Computed values

compound & symmetry & system & functional & result \\
\hline
LiBaSb & P6$_3$/mmc & element: Ba & r2SCAN+rVV10, harmonic & upper edge divided by lower edge of the lowest-frequency gap in the r2SCAN phonon spectrum (set to 1 without a gap) 1.7; ZPVE (r²SCAN) 28.4 meV atom⁻¹; entropy of lattice vibrations at 298 K at the r2SCAN level 118.2 J/(mol K); average vibrational frequency of Ba (r2SCAN) 76 cm⁻¹; mean force constant of Ba (r2SCAN) 54 N/m; square root of the one-axis MSD of barium atoms at 0 K calculated with the r²SCAN functional 0.0423 angstrom \\
TaNiB2 & Pnma & element: Ni & r2SCAN, harmonic & upper edge divided by lower edge of the lowest-frequency gap in the r2SCAN phonon spectrum (set to 1 without a gap) 1.05; ZPVE (r²SCAN) 74.4 meV atom⁻¹; entropy of lattice vibrations at 298 K at the r2SCAN level 70.0 J/(mol K); average vibrational frequency of Ni (r2SCAN) 248 cm⁻¹; mean force constant of Ni (r2SCAN) 238 N/m; square root of the one-axis MSD of nickel atoms at 0 K calculated with the r²SCAN functional 0.0358 angstrom \\